DFT results

| compound | symmetry | theory | αV/3 at 300 K (r2SCAN) [×10⁻⁶ K⁻¹] | mean αL (r²SCAN, 300–1000 K) [×10⁻⁶ K⁻¹] | r2SCAN Grüneisen parameter γ at 300 K | constant-volume thermal pressure coefficient at 300 K from the r2SCAN functional [MPa/K] |
|---|---|---|---|---|---|---|
| Zr3Nb2Ge3B | P6_3/mcm, no. 193 | r2SCAN, quasi-harmonic to first order | 7.1 | 7.6 | 1.55 | 3.44 |